PET-OMAD-S (machine-learned potential) run on VTa2Nb2 in P-1 finished: average volume per atom = 16.7 A^3/atom
r2SCANh run on PdTi5Si12O36 in C2 finished: average volume per atom = 11.5 A^3/atom
PBEsol run on PtAg3Zn4 in P4/mmm finished: average volume per atom = 14.9 A^3/atom
r2SCAN run on Sc-Co-Al compound Sc12Co5Al in Immm finished: average volume per atom = 19.2 A^3/atom
PBEsol run on CdZn2S3 (cadmium zinc sulfide) in P3m1, pressure: 1.5 GPa finished: average volume per atom = 20.5 A^3/atom
SevenNet-0 (machine-learned potential) run on Pd3Ge in I4/mcm finished: average volume per atom = 15.4 A^3/atom
PBEsol run on Pb6Se5Te in P-3m1 finished: average volume per atom = 29.2 A^3/atom
PBEsol run on CoCu4Ti7 in Cmm2 finished: average volume per atom = 14.4 A^3/atom